With SevenNet-l3i5+D3(BJ) (machine-learned potential), we obtain for TiSnS4 (P3m1) a unit cell volume of 123.3 Å³ and a number of atoms in the cell of 6. Calculations on cubic double perovskite Cs2KInCl6 with hybrid DFT (HSE06) yield a volume of the unit cell of 1358 Å³ and a number of formula units Z of 4. With revPBE+D3(BJ), we obtain for B6AlP7 (No. 160) a cell volume (hexagonal axes, 42 atoms) of 509.2 Å³. Calculations on Co (Fm-3m) with MEAM (force field) yield a cell volume V (4 atoms) of 44.23 Å³. Calculations on MgCd3Se4 (No. 12) with DFT (LDA) yield a unit cell volume of 339.4 Å³ and a number of formula units Z of 2. With EAM (force field), we obtain for Ag9Cu (No. 12) a cell volume V of 331.7 Å³ and a number of formula units Z of 2. With hybrid DFT (HSE06), we obtain for Ca2LaFeO6 (No. 225) (remark: not the ground state) a unit cell volume of 545.7 Å³, a number of formula units Z of 4 and a volume per atom of 13.64 Å³. Calculations on MgCdSSe (P3m1) with DFT-PBE yield a volume of the conventional unit cell (4 atoms) of 105.6 Å³ and a volume per atom of 26.39 Å³.